Simulation summary

AgIn4AlSe8 in No. 111 by r2SCAN+rVV10 → distance to the next valence band 0.00 eV
Ni4Ir2Pt3 in C2/m by r2SCAN → magnetisation 0.57 T, spin polarisation at Fermi level -49 %
PbSi3C3Sn in No. 6, using the GeSi3C3Sn cell parameters by r2SCAN → mean distance to the nearest neighbour 1.961 Å, mean distance from the Pb site to its 4 nearest neighbours 2.460 Å
LiNbRhIn in F-43m by r2SCAN → volume 15.7 Å³/atom
ScGeTe4 in No. 36 by r2SCAN+rVV10 → mean Bader charge (Sc) 1.62 e, mean Bader charge (Ge) 0.24 e, mean Bader charge (Te) -0.46 e
zirconium tin carbide MAX phase in No. 194 by LDA → formation energy -0.89 eV/atom
Na5VCl8 in No. 65 by HSE06 → calculated band gap 3.04 eV
RhSb2 in P21/c by r2SCAN → nearest neighbours (Rh–Sb) 2.60 Å
Sr2ZnPN in No. 11 by r2SCAN → electrons per atom (filled shells, Zn 3d) 9.9, band centre from the valence band top (filled shells, Zn 3d) -7.05 eV, electrons per atom (filled shells, P 3p) 4.8, band centre from the valence band top (filled shells, P 3p) -2.13 eV, electrons per atom (filled shells, N 2p) 4.8, band centre from the valence band top (filled shells, N 2p) -1.60 eV
K2Al3 in No. 139 by PET-OMat-S (machine-learned potential) → volume 30.6 Å³/atom
thenardite (sodium sulfate), (001) facet, terminated by 2 O, with Na2S beneath by r2SCAN → surface energy 0.39 J/m2
ThFe4Al8 in No. 139 by time-dependent r2SCAN → main peak of electron energy loss by TDDFT 17.2 eV
In2CrTe4 in No. 164 by r2SCAN+rVV10 → density 5.71 g/cm³
Zr3SiO8 in I-42m by r2SCAN → mean on site force constant (Zr) 362 N/m, mean on site force constant (Si) 602 N/m, mean on site force constant (O) 258 N/m
ordered Sn0.3125Ge0.625Si0.0625 in No. 156, neutral tin vacancy defect (Vac_Sn) (site 4 of 5), 48-atom supercell, referenced to the pure elements by PBEsol (remark: doubtful) → formation energy 1.52 eV
CrNiPdPt in I-4m2 by r2SCAN + SOC → orbital moments (spins along c, Ni) 0.039 μB